Compound  Symmetry  Method  Mean Bader basin volume (Co) [Å³]  Mean Bader basin volume (Mn) [Å³]  Mean Bader basin volume (Ge) [Å³]
MnCo₂Ge  P4/mmm, #123  r²SCAN  11.6  10.2  13.1